Within r2SCAN+rVV10, CsGd2CuTe4 (C2/m) is found to have a magnetic moment of 0.00 μB/formula unit.
LaMoO4 (I4_1/a, no. 88) was studied in r²SCAN (remark: the magnetic order is undecided), where its magnetic moment per formula unit equals 1.00 μB.
AlCo4Fe (C2/m, no. 12) was studied in r2SCAN+rVV10, where its net magnetic moment equals 9.64 μB/formula unit.
Within vdW-DF-cx, α-IrNa2O3 is found to have a net magnetic moment per formula unit of 1.00 μB.
Within r²SCAN, Ba2Co2O5 (I4/mmm) is found to have a net moment per formula unit of 0.00 μB.
Ca2Ni7P4 (Pmn2_1, no. 31) was studied in GGA-PBE, where its total spin moment equals 0.00 μB/formula unit.
Pt4CoNi (P4/nmm) was studied in r²SCAN (remark: another spin order may be lower), where its net magnetic moment equals 4.38 μB/formula unit.
MnRuI6 (P312) was studied in r2SCAN+U+rVV10, where its magnetic moment equals 3.00 μB per formula unit.
NiSn8Y4 (Pmm2, no. 25) was studied in r²SCAN, where its total spin moment equals 0.00 μB per formula unit.
Within r²SCAN, AlLaLiNd3O8 (Amm2, no. 38) (remark: 4f moments left out) is found to have a magnetic moment of 0.00 μB/formula unit.
Ba2Pd3Sb4 (I4/mmm, no. 139) was studied in r²SCAN, where its total spin moment equals 0.00 μB per formula unit.
Within HSE, Li3Lu4Na3O9 (P2_1/m, no. 11) is found to have a magnetic moment per formula unit of 0.00 μB.